AlB2P2As (No. 119) was studied in PET-OMAD-S (machine-learned potential), where its unit cell volume equals 179.3 Å³ and its number of atoms in the cell equals 12.
the hafnium gallium sulfide Hf4Ga2S (No. 2) was studied in PET-OMAD-S (machine-learned potential), where its conventional cell volume (Z = 1) equals 128.3 Å³.
Ti4TaBi2 intermetallic (No. 140) was studied in r2SCAN, where its volume of the conventional unit cell (Z = 4) equals 598.9 Å³ and its volume per atom equals 21.39 Å³.
Within r²SCAN+rVV10, the strontium cadmium iodide Sr2CdI6 (No. 162) is found to have a unit cell volume of 382.1 Å³ and a number of atoms in the cell of 9.
the copper cadmium aluminum selenide CuCdAlSe3 (No. 8) was studied in PBEsol, where its unit cell volume (12 atoms) equals 280.5 Å³.
Within r2SCAN, the scandium bismuth aluminum oxide Sc2BiAlO6 (No. 146) is found to have a cell volume V (hexagonal axes, 30 atoms) of 348.3 Å³ and a volume per atom of 11.61 Å³.
α-Ti (P63/mmc) was studied in HSE12, where its cell volume (2 atoms) equals 34.25 Å³.
the tantalum platinum telluride TaPtTe5 (No. 63) was studied in rev-vdW-DF2, where its unit cell volume (28 atoms) equals 786.0 Å³.
Within r2SCAN, the cesium titanium oxide CsTiO2 (No. 227) is found to have a unit cell volume of 664.0 Å³ and a number of formula units Z of 8.
Within M06-SX, yttrium diselenide (No. 2) is found to have a conventional cell volume of 159.7 Å³ and a number of atoms in the cell of 6.
Within HSE06, Ti4PdInC2 (P-6m2) is found to have a volume of the unit cell of 111.0 Å³ and a number of atoms in the cell of 8.
Within r²SCAN+rVV10, WAsO4 (No. 25) is found to have a volume of the unit cell (6 atoms) of 94.14 Å³.
AuAlSeTe (No. 160) was studied in PBEsol, where its volume of the conventional unit cell (hexagonal axes) equals 325.7 Å³, its number of atoms in the cell equals 12 and its volume per atom equals 27.15 Å³.
Within r2SCAN, zircon-type terbium orthovanadate is found to have a cell volume (24 atoms) of 322.1 Å³.
Within r2SCAN, divanadium hydride (No. 12) is found to have a cell volume V of 56.96 Å³ and a number of atoms in the cell of 6.
Within PBE, the lead tin zirconium oxide Pb2SnZrO6 (No. 225) is found to have a unit-cell volume (Z = 4) of 572.7 Å³ and a volume per atom of 14.32 Å³.
Within r²SCAN+D3(BJ), AlBNAs (No. 187) is found to have a volume of the unit cell of 62.59 Å³ and a number of formula units Z of 1.
CuCNSe (P63mc) was studied in LDA, where its cell volume V equals 146.7 Å³, its number of formula units Z equals 2 and its volume per atom equals 18.34 Å³.
Within BLYP, Re2Al intermetallic (No. 139) is found to have a volume of the unit cell of 89.76 Å³ and a number of formula units Z of 2.
Within PBEsol, AlIn (P-6m2) is found to have a unit cell volume of 42.67 Å³, a number of formula units Z of 1 and a volume per atom of 21.34 Å³.
Ru3Ir4Co intermetallic (No. 38) was studied in r2SCAN, where its volume of the conventional unit cell equals 216.8 Å³, its number of formula units Z equals 2 and its volume per atom equals 13.55 Å³.
Zn2Sn2As3P (No. 5) was studied in r²SCAN+rVV10, where its volume of the conventional unit cell (16 atoms) equals 388.3 Å³ and its volume per atom equals 24.27 Å³.
Within r2SCAN, the thorium osmium germanide ThOsGe3 (No. 107) is found to have a volume of the conventional unit cell of 197.0 Å³ and a number of formula units Z of 2.
Within PBE+U, the lithium dysprosium chromium oxide LiDyCrO4 (No. 59) is found to have a volume of the unit cell (Z = 2) of 157.9 Å³.
the sodium rhodium oxide NaRhO2 (No. 227) was studied in r2SCAN, where its cell volume V (64 atoms) equals 685.5 Å³ and its volume per atom equals 10.71 Å³.
Within PBE, hydrophilite (calcium dichloride) is found to have a unit cell volume (Z = 2) of 173.9 Å³.
Rh2Cu3 intermetallic (No. 166) was studied in AM05, where its volume of the conventional unit cell (hexagonal axes) equals 185.6 Å³ and its number of formula units Z equals 3.
Within PBEsol, CaMgLa4Se3S3 (P2/m) is found to have a unit-cell volume (12 atoms) of 294.6 Å³.
HfVO4 (P-4m2) was studied in PET-OMat-S (machine-learned potential), where its conventional cell volume equals 62.95 Å³ and its number of atoms in the cell equals 6.
Within r2SCAN, the strontium palladium aluminum silicide Sr2PdAl4Si3 (No. 115) is found to have a volume of the unit cell of 200.7 Å³, a number of formula units Z of 1 and a volume per atom of 20.07 Å³.
MgAuO2 (Cmmm) was studied in r2SCAN, where its unit cell volume (16 atoms) equals 191.5 Å³.
YGaSn intermetallic (No. 156) was studied in r2SCAN, where its unit-cell volume equals 72.96 Å³ and its number of atoms in the cell equals 3.